Computed values

| compound | symmetry | theory | result |
|---|---|---|---|
| Sr2PdZn | R3m, no. 160 | SevenNet-0 (machine-learned potential) | cell volume V (hexagonal axes, 12 atoms) 419.9 Å³ |
| Ca2HgPb | Fm-3m, no. 225 | r2SCAN | unit-cell volume (16 atoms) 456.3 Å³ |
| WNi7 | P-6m2, no. 187 | EAM (force field) | cell volume V (Z = 1) 92.11 Å³ |
| lithium tetrachlorogallate | C2/m, no. 12 | PBE+D3(BJ) | unit cell volume (Z = 2) 252.8 Å³; volume per atom 21.06 Å³ |
| NbMo5N3 | P3m1, no. 156 | r2SCAN | cell volume V 109.8 Å³; number of atoms in the cell 9; volume per atom 12.20 Å³ |
| HfWTi2O8 | Cmmm, no. 65 | CHGNet 0.3.0 (machine-learned potential) | volume of the unit cell (Z = 2) 279.3 Å³ |
| CaZrO3 | R3c | SG4 | unit cell volume (hexagonal axes, Z = 6) 393.1 Å³; volume per atom 13.10 Å³ |
| BaCa2LaTe4 | P2/m | r2SCAN+rVV10 | unit-cell volume 278.0 Å³; number of formula units Z 1 |
| C14 HfAl2 | P63/mmc | PBEsol | unit cell volume (Z = 4) 203.0 Å³; volume per atom 16.92 Å³ |
| low-pressure magnesium boron nitride | - | r2SCAN | cell volume (Z = 2) 172.6 Å³ |
| Mo2PtCu | Pmm2, no. 25 | optPBE-vdW | cell volume (4 atoms) 59.56 Å³; volume per atom 14.89 Å³ |
| Ba2BiTaO6 | P4/mmm, no. 123 | r2SCAN | unit cell volume (10 atoms) 158.7 Å³; volume per atom 15.87 Å³ |
| CoCu | P4/nmm, no. 129 | PET-OMat-S (machine-learned potential) | unit cell volume 45.37 Å³; number of formula units Z 2 |
| In2AlGaSe4 | P1 | LDA | cell volume V 199.7 Å³; number of formula units Z 1; volume per atom 24.96 Å³ |
| Rb3Au3Zn4 | P-3m1, no. 164 | LDA | volume of the unit cell 277.6 Å³; number of atoms in the cell 10 |
| Sr2Ba2SiGe | Imma, no. 74 | MACE-MPA-0 (machine-learned potential) | volume of the conventional unit cell 908.9 Å³; number of formula units Z 4; volume per atom 37.87 Å³ |